Simulation summary

According to DFT-r2SCAN, Zr6ZnBi (Pm-3) has a nearest neighbours (Zr–Zr) of 2.72 Å, a nearest neighbours (Zr–Zn) of 3.11 Å and a nearest neighbours (Zr–Bi) of 3.15 Å.
According to DFT-r2SCAN, Hf2ON2 (P1, triclinic) has a nearest neighbours (Hf–N) of 2.06 Å and a nearest neighbours (Hf–O) of 2.09 Å.